First-principles data

post-aragonite barium carbonate / r2SCAN / unit-cell volume (Z = 2): 132.8 Å³ / volume per atom: 13.28 Å³
Ga2InN3 [P-3m1] / PET-MAD-S 1.6 (machine-learned potential) / unit-cell volume: 62.68 Å³ / number of formula units Z: 1